r²SCAN with spin–orbit coupling run on CaBi₂Te₄ in R3̄m, free carriers (electrons) (remark: The undoped crystal's own electrons and holes change the coefficient by 10 μV/K or more up to 10¹⁸ per cm³ at 300 K, up to 10¹⁹ at 600 K and up to 10¹⁹ at 900 K, and the second set's often at heavier doping and lower temperature too. Those values hang on the gap, and on giving electrons and holes the same relaxation time. r2SCAN usually makes a gap too narrow. HSE06 gives these bands a gap of 0.16 eV) finished: thermopower at 600 K for a doping level of 1e+18 cm⁻³ = -77 μV/K, thermopower at 600 K for a doping level of 1e+19 cm⁻³ = -129 μV/K, thermopower at 600 K for a doping level of 1e+20 cm⁻³ = -88 μV/K
DFT-r2SCAN run on IrCu5Zn6 in Cmmm finished: 5d orbital population per Ir atom (occupied states) = 8.6, barycentre of the filled part of the Ir 5d band referenced to the Fermi energy = -2.72 eV, 3d orbital population per Cu atom (occupied states) = 9.8, barycentre of the filled part of the Cu 3d band referenced to the Fermi energy = -3.41 eV, 3d orbital population per Zn atom (occupied states) = 10, barycentre of the filled part of the Zn 3d band referenced to the Fermi energy = -7.76 eV
DFT-r2SCAN run on Ca₃Mg₂Ag in Cmmm finished: volume-normalised absorption cross-section of a small spherical particle in water over 400–700 nm = 39 μm²/μm³, volume-normalised absorption cross-section of a small spherical particle in water over 700–1350 nm = 6.7 μm²/μm³
r²SCAN with HSE06 band edges run on RuSi₄P₄ in P1, point defect Va_Ru finished: 300 K emission peak width (FWHM) for capture of a VBM hole by the -1 charge state = 0.22 eV
DFT-r2SCAN run on Li₃MgHf₁₂N₁₆ in Immm finished: minimum plasma frequency over polarization directions = 4.36 eV, E_p,mid/E_p,max of the three principal plasma energies = 0.93, integrated solar absorptance A_sol of an optically flat surface = 43 %, T_vis (daylight, 10 nm thick film) = 88 %, quasi-static Q_LSPR (−ε_1/ε_2) at 633 nm = 0.10, reflectivity at 633 nm = 50 %
DFT-r2SCAN run on AuOCl in R3̄ finished: shortest Au–O distance = 2.00 angstrom, shortest Au–Cl distance = 2.25 angstrom
DFT-r2SCAN run on Mn₂PdAu₂ in C2/m finished: worst-axis resistivity scaling figure of merit ρ_0 × λ = 24.5 ×10⁻¹⁶ Ω m²
r²SCAN+rVV10 shifted to the HSE06 gap run on FrLiMnS2 in I-4m2 finished: direct-transition absorption onset at α = 1 × 10⁴ cm⁻¹ = 3.79 eV, calculated absorption onset relative to the band gap = 0.33 eV, direct-transition absorption onset at α = 10 × 10⁴ cm⁻¹ = 4.15 eV, coefficient of direct absorption for 589 nm light = 0.00 per μm, ideal solar cell efficiency for a 0.5 μm thick absorber with direct absorption only = 0.3 %
DFT (LDA) run on Ba₂WInO₆ in Fm3̄m, at the lattice parameters of Ba₂WAlO₆ finished: DOS within ~0.2 eV of E_F = 0.683 states/eV per atom
DFT-r2SCAN run on In₃S₄ in Fd3̄m finished: In RMS displacement per axis at 0 K = 0.045 angstrom, S RMS displacement per axis at 0 K = 0.057 angstrom
r²SCAN+rVV10 run on BaAgAuSb₂ in P4/nmm finished: volume-normalised absorption cross-section of a small spherical particle in water over 400–700 nm = 13 μm²/μm³, volume-normalised absorption cross-section of a small spherical particle in water over 700–1350 nm = 9.4 μm²/μm³
r²SCAN+rVV10 run on Nb₃Se₄S₂ in P3m1 finished: average Nb Bader charge = 1.60 e, average Se Bader charge = -0.75 e, average S Bader charge = -0.90 e